First-principles data

Formula & Space group & Method & Result \\
\hline
YNbN2S & P-6m2 & GGA-PBEsol & volume of the unit cell (Z = 2) 145.3 Å³ \\
IrCu2 & P-3m1 & GGA-PBEsol & volume of the unit cell (3 atoms) 37.44 Å³ \\
NaLiMnCl6 & P312, no. 149 & r²SCAN+U & volume of the unit cell 204.4 Å³; number of formula units Z 1 \\
beta-beryllium oxide & - & PET-MAD-S 1.6 (machine-learned potential) & volume of the unit cell (Z = 4) 56.76 Å³ \\
LuInN2 & R-3m, no. 166 & r²SCAN+rVV10 & volume of the unit cell (hexagonal axes, 12 atoms) 155.3 Å³ \\
MgCu2-type cerium dialuminide & - & revPBE+D3 & volume of the unit cell (24 atoms) 475.4 Å³ \\
diamond-cubic tin & - & r²SCAN & volume of the unit cell 282.9 Å³; number of atoms in the cell 8 \\
B2NP & P3m1, no. 156 & PBE+D3(BJ) & volume of the unit cell 117.9 Å³; number of atoms in the cell 12; volume per atom 9.826 Å³ \\